Formula & Space group & Method & net spin moment [Bohr magnetons per atom] \\
\hline
Mo2S3 & P2_1/m & PBEsol & 0.00 \\